Calculated properties

- 2D heterostructure GaS/antimonene: r2SCAN+rVV10 binding energy 11.08 meV/Å², spacing 3.684 Å, interface dipole -0.072 eV